DFT results

At the PET-MAD-S 1.6 (machine-learned potential) level, BaSeI (Immm) shows a wavenumber of the lowest-lying optical phonon at the Brillouin zone centre (negative if imaginary) of 40.66 1/cm.
According to r²SCAN, a dilute Y dopant on a Ti site in Ti4CN3 (Pm-3m) (remark: with a chemical potential of -2.13 eV for the replaced atom) has a solution energy relative to the elemental solute of -0.92 eV.
According to r²SCAN+U, barium vanadium oxide (BaV3O8) (P21/m) (evaluated at temperature T = 300 K) has an intragrain lattice thermal conductivity along c for a grain size of 100 nm of 0.87 W m-1 K-1.
According to r²SCAN+rVV10, C10H8Cl2CoN2 (P-1) has an electron m* at 11° relative to [110] of 11 m₀, an electron m* at 27° relative to [1−1−1] of 19 m₀ and an electron m* at 17° relative to [101] of 36 m₀.
At the r²SCAN level, the K-Ir-In compound KIrIn3 (Pm-3m) shows an intraband plasma frequency of 2.82 eV, a root-mean-square Fermi velocity of 3.78 ×10⁵ m/s and a ρ·λ of 24.7 ×10⁻¹⁶ Ω m².
At the r²SCAN+rVV10 level, cobalt rhodium tantalum selenide (Co2RhTa4Se12) (C2/m) shows an average Bader volume per Co atom of 11.1 Å^3, an average Bader volume per Rh atom of 18.2 Å^3, an average Bader volume per Ta atom of 13.0 Å^3 and an average Bader volume per Se atom of 25.8 Å^3.
At the r²SCAN level, the (110) surface of Ca5As4P4 (C2/m) (ending in P over As) shows a workfunction of 4.03 eV.
At the r²SCAN level, the Mg-Cu compound Mg4Cu3 (P6/mmm) shows a shear modulus of 41.6 GPa, a Young's modulus E of 104 GPa, a Poisson's ratio σ of 0.25, a crystallographic density Dx of 4.16 g/cm^3, a hydrostatic bulk modulus of 69.6 GPa and a Ranganathan–Ostoja-Starzewski anisotropy index of 0.34.
At the r²SCAN level, HgZn3Se4 (Pmn21) shows a non-SOC r2SCAN band gap of 1.16 eV.
At the r²SCAN level, BaCN2 (barium cyanamide) (Pnma) shows an average Bader volume per Ba atom of 26.9 Å^3, an average Bader volume per C atom of 8.3 Å^3 and an average Bader volume per N atom of 21.4 Å^3.
At the r²SCAN+rVV10 level, amorphous Si18Te82 (remark: a learned potential made the glass) shows a specific heat capacity in the harmonic approximation at 500 K of 0.223 kJ/(kg K) and a specific heat capacity in the harmonic approximation at 600 K of 0.224 kJ/(kg K).
According to HSE12s, tantalum rhodium silicide (Ta4RhSi) (I422) has a density of electronic states g(E) within roughly 0.2 eV on either side of the Fermi level of 0.710 states/eV per atom.
According to TASK, B2Al3P3Sb2 (R3m) has a density of electronic states g(E) within roughly 0.2 eV on either side of the Fermi level of 0.060 states/eV per atom.
At the r²SCAN level, the (20-21) face of Y-Ni-In compound YNiIn (P-62m) (nonmagnetic calculation) shows a surface energy of 1.26 J/m^2.
At the r²SCAN level, ThCr2Si2-type LaPd2As2 shows a real part of the dielectric constant at a wavelength of 633 nm of 2.9 and an imaginary dielectric function ε2(633 nm) of 12.
According to r²SCAN, palladium thallium selenide (Pd3Tl2Se2) (R-3m) has a shear modulus of 18.3 GPa, a Young's modulus E of 49.4 GPa, a Poisson's ratio σ of 0.35, a crystallographic density Dx of 9.88 g/cm^3, a hydrostatic bulk modulus of 52.6 GPa and a Ranganathan–Ostoja-Starzewski anisotropy index of 0.36.
At the r²SCAN level, amorphous (In2O3)0.6(HfO2)0.4 (remark: a learned potential made the glass) shows a static relative permittivity of 17.363.
At the r²SCAN level, CaGe(BO3)2 (R-3) shows a κL along a at room temperature (BTE, r2SCAN) of 15.45 W m-1 K-1, a phonon thermal conductivity along b at room temperature from r²SCAN Boltzmann transport calculations of 15.45 W m-1 K-1, a lattice thermal conductivity along the c axis at room temperature (BTE, r2SCAN) of 8.37 W m-1 K-1, a Λ50 at room temperature (phonon BTE, r2SCAN) of 47.2 nm, a mean κ_lat at room temperature with no phonon–isotope scattering (r2SCAN phonon BTE) of 13.39 W m-1 K-1 and a fractional four-phonon contribution to the inverse lifetime of heat-carrying phonons at room temperature from Boltzmann transport theory at the r2SCAN level of 3.3 %.
At the r²SCAN level, wurtzite boron arsenide (P63mc) shows a largest electro-optic tensor element rij of 0.25 pm/V, a (n³r)_max of 7.27 pm/V and a max. EO figure of merit n³r/εr (εr parallel to the field) of 0.76 pm/V.
At the r²SCAN with HSE06 band edges level, Cl on S's site in Ag2GeS3 (Cmc21) (site 8b at 0.16 0.2 0.39) (remark: further charges may be stable) shows a (+/-) CTL above the VBM of 1.26 eV and a (+/-) CTL below the CBM of 0.37 eV.
At the r²SCAN+D4 level, Sb9Te4 (R-3m) shows a magnetic moment per atom of 0.00 μB per atom.
According to r²SCAN, the 193Ir Mössbauer spectrum of calcium rhodium iridium silicide (Ca2RhIr3Si4) (P-4m2) has a mean IS (vs. metallic Ir) of 1.09 mm/s.
According to r²SCAN, Na2CaPbO4 (P2/m) has a convex hull distance ΔE_hull of 23 meV atom⁻¹, a cohesive energy (E_coh) of 4.20 eV/atom, a crystallographic density Dx of 5.53 g/cm^3 and an E_form (SOC) of -1.872 eV/atom.
According to MS-PBEl, the Cr-Mn-Co compound CrMn2Co (Fm-3m) (remark: doubtful) has a density of electronic states g(E) within roughly 0.2 eV on either side of the Fermi level of 0.412 states/eV per atom, a ⟨vF⟩ of 3.087 10⁵ m/s, a near-EF spin polarization of 78.57 % and a largest single-site spin moment (m_max) of 3.182 μ_B.